Computed values

double perovskite barium iron molybdenum oxide [Fm-3m]
functional: MACE-MPA-0 (machine-learned potential)
volume of the unit cell: 552.7 Å³
number of atoms in the cell: 40
volume per atom: 13.82 Å³

boron monoarsenide [P6_3mc]
functional: r2SCAN meta-GGA
volume of the unit cell: 109.4 Å³
number of formula units Z: 4

CoNi14Pt [Amm2]
functional: r2SCAN meta-GGA
volume of the unit cell (32 atoms): 349.8 Å³

Ti6PtPd [Pm-3]
functional: HSE06 hybrid DFT
volume of the unit cell (8 atoms): 126.6 Å³

Cr-Co compound CrCo [P-6m2]
functional: DFT (PBEsol)
volume of the unit cell (Z = 1): 21.10 Å³

AuCuIn2Se4 (gold copper indium selenide) [I-4]
functional: AM05+U
volume of the unit cell (Z = 2): 412.0 Å³

KLa(CO3)2 [R-3]
functional: r²SCAN+rVV10
volume of the unit cell (hexagonal axes): 450.3 Å³
number of formula units Z: 3
volume per atom: 15.01 Å³

Pt-Cu-Al compound PtCuAl4 [P4/mmm]
functional: DFT (PBE)
volume of the unit cell (Z = 1): 103.1 Å³
volume per atom: 17.19 Å³

zirconium(IV) selenide [P4_2/nmc]
functional: DFT (PBEsol)
volume of the unit cell: 139.4 Å³
number of formula units Z: 2
volume per atom: 23.23 Å³

Pt-Co-Ni-Al compound PtCoNiAl [P4mm]
functional: DFT (PBE)
volume of the unit cell (Z = 1): 50.46 Å³

YSc3InN5 (yttrium scandium indium nitride) [R3m]
functional: DFT (PBEsol)
volume of the unit cell (hexagonal axes): 362.3 Å³
number of formula units Z: 3
volume per atom: 12.08 Å³

MgZnO2 (magnesium zinc oxide) [P3m1]
functional: MACE-MPA-0+D3(BJ) (machine-learned potential)
volume of the unit cell: 143.9 Å³
number of formula units Z: 3
volume per atom: 11.99 Å³

PoSbBr [P3m1]
functional: PET-MAD-S 1.6+D3(BJ) (machine-learned potential)
volume of the unit cell (3 atoms): 99.36 Å³

BeGeF4 [P2_1/m]
functional: HSE06+D3
volume of the unit cell (12 atoms): 162.2 Å³
volume per atom: 13.52 Å³

Sr2GeCl6 [P2_1/c]
functional: r²SCAN+rVV10
volume of the unit cell (Z = 2): 467.5 Å³

LuAgOSe [P4/nmm]
functional: DFT (PBEsol)
volume of the unit cell (8 atoms): 137.2 Å³

RbMo2O4 (rubidium molybdenum oxide) [P1]
functional: r2SCAN meta-GGA
volume of the unit cell (Z = 2): 198.0 Å³

Cs2LuCuBr6 (cesium lutetium copper bromide) [Fm-3m]
functional: r2SCAN meta-GGA
volume of the unit cell: 1292 Å³
number of atoms in the cell: 40

SnPtO4 (tin platinum oxide) [Fdd2]
functional: DFT (PBEsol)
volume of the unit cell: 551.6 Å³
number of formula units Z: 8

CoNiRh4 [C2/m]
functional: r2SCAN meta-GGA
volume of the unit cell (12 atoms): 155.3 Å³
volume per atom: 12.94 Å³

cubic caesium lithium molybdate
functional: r2SCAN meta-GGA
volume of the unit cell: 625.0 Å³
number of atoms in the cell: 28
volume per atom: 22.32 Å³

elemental ruthenium [P6_3/mmc]
functional: vdW-DF-cx
volume of the unit cell (4 atoms): 54.03 Å³

LiHfIrSi [F-43m]
functional: MACE-MPA-0 (machine-learned potential)
volume of the unit cell: 233.4 Å³
number of formula units Z: 4

ZnHg3S3Se [R3m]
functional: DFT (PBEsol)
volume of the unit cell (hexagonal axes): 592.4 Å³
number of atoms in the cell: 24

Mn-Fe-Co-Ni compound MnFe2CoNi2 [P4/mmm]
functional: MACE-MPA-0 (machine-learned potential)
volume of the unit cell (6 atoms): 69.60 Å³

Mg5Se2Te3 [I-4m2]
functional: HISS
volume of the unit cell: 607.9 Å³
number of formula units Z: 2

BaTe2O6 [Cmcm]
functional: r²SCAN+rVV10
volume of the unit cell: 521.3 Å³
number of atoms in the cell: 36
volume per atom: 14.48 Å³

Hf-Zr-Pt-In compound HfZrPt12In2 [I4/mmm]
functional: DFT (PBEsol)
volume of the unit cell: 508.7 Å³
number of formula units Z: 2

HP2O2F3 [P21]
functional: r²SCAN+D4
volume of the unit cell (16 atoms): 230.6 Å³

Ba2CaMoO6 (barium calcium molybdenum oxide) [I4/m]
functional: vdW-DF-C09
volume of the unit cell: 291.9 Å³
number of atoms in the cell: 20
volume per atom: 14.60 Å³

CsKCl2 [R-3m]
functional: DFT (PBE)
volume of the unit cell (hexagonal axes): 454.7 Å³
number of formula units Z: 3

HfTi3O8 [Immm]
functional: r2SCAN meta-GGA
volume of the unit cell: 262.5 Å³
number of atoms in the cell: 24
volume per atom: 10.94 Å³